At the r²SCAN level, Mn$_{2}$CoAgSe$_{4}$ [I-4] shows a crystal density of 5.16 g/cm3, an E$_{compound}$ − E$_{competing}$ phases of 52 meV per atom, an atomisation energy per atom of 3.57 eV per atom and a density of states at the Fermi level of 0.43 per eV per atom.

At the HSE level, Ca$_{2}$CN$_{2}$F$_{2}$ [P2/m] shows a V/N of 14.9 A^3/atom.

At the r2SCAN+U level, MnAg$_{2}$OF$_{4}$ [P4/m] shows a computed electronic band gap of 1.19 eV.

According to r²SCAN, AlBeIr$_{2}$ [P4/mmm] has a crystal density of 14.40 g/cm3, an E$_{compound}$ − E$_{competing}$ phases of -7 meV per atom, an atomisation energy per atom of 6.26 eV per atom and a density of states at the Fermi level of 0.20 per eV per atom.

At the GGA-PBEsol level, a (0001)-oriented film of AuMg$_{3}$ (thickness ≈ 8 Å, In substituted for the outermost Mg) shows a density of electronic states g(E) within roughly 0.2 eV on either side of the Fermi level of 0.373 states/eV per atom.

At the DD-r2SCANH with spin-orbit coupling level, BiTeF [P6$_{3}$mc] shows an offset of the lowest direct gap above the band gap computed with DD-r²SCANH of 0.26 eV.

According to r2SCAN+U, CrAlCu$_{2}$O$_{4}$ [P-3m1] has a formation energy per atom of -2.04 eV per atom.

According to r²SCAN, ZnPt$_{2}$W [P4/mmm] has a formation energy per atom of -0.41 eV per atom.